Computed values

Cs2CdCl2F2 [I4/mmm] by r2SCAN+rVV10 → m_n* parallel to the (001) plane 0.60 mₑ, electron effective mass along c 0.36 mₑ
Rb3Tb3ZrS8 [R-3m] by r2SCAN+rVV10 → m_n* parallel to the (001) plane 0.59 mₑ, electron effective mass along c 1.4 mₑ
Y2OI3 [C2/m] by r2SCAN+rVV10 → electron m* (∥ b) 0.93 mₑ, m_e* (2° from [10−1]) 0.95 mₑ, effective electron mass at 22° to the ab-plane normal 2.4 mₑ
Ra3Y2MoO9 [P-3m1] by r²SCAN → m_n* parallel to the (001) plane 1.1 mₑ, electron effective mass along c 2.2 mₑ